Computed values

1. InNbS₂ in P6̄m2: r2SCAN meta-GGA mean atoms-in-molecules (AIM) charge on In 0.52 e, mean atoms-in-molecules (AIM) charge on Nb 1.57 e, mean atoms-in-molecules (AIM) charge on S -1.05 e
2. ZrMoMn in Imma: r2SCAN meta-GGA mean atoms-in-molecules (AIM) charge on Zr 1.31 e, mean atoms-in-molecules (AIM) charge on Mo -0.88 e, mean atoms-in-molecules (AIM) charge on Mn -0.44 e